Calculated properties

| compound | symmetry | method | total spin magnetic moment with spin-orbit coupling [μB per formula unit] |
|---|---|---|---|
| Th7Te12 | P-6, No. 174 | r2SCAN+rVV10 | 0.28 |
| Sc5Te | P4/mmm, No. 123 | r2SCAN | 0.54 |